compound	space group	functional	heat of formation [eV/atom]	experiment
sodium aluminum iodide (NaAlI4)	No. 88	r²SCAN+rVV10	-0.97	-
RhO(OH)	No. 11	r²SCAN	-0.98	-
ZrPtBi	F-43m	r²SCAN	-0.62	-
La2CF	No. 166	PBEsol	-1.48	-
intermetallic Li2InBi	No. 225	r²SCAN+rVV10	-0.39	-
zinc scandium sulfide (ZnSc2S4)	No. 227	r²SCAN	-1.85	-
nickel oxide (Ni2O3)	No. 148	r²SCAN+rVV10	-1.14	Ni2O3 (phase not stated): formation enthalpy = -489.5 kJ/mol
Cs4CoSe2I2	Immm	r²SCAN+rVV10	-1.32	-
InGe2SbTe5	No. 156	r²SCAN+rVV10	-0.14	-
cesium nickel hydride (Cs2NiH6)	No. 164	r²SCAN+rVV10	-0.24	-
intermetallic RhAl3	No. 221	PET-OMAD-S (machine-learned potential)	-0.49	-
Lu3Co2Ir5B2	Cm	r²SCAN	-0.70	-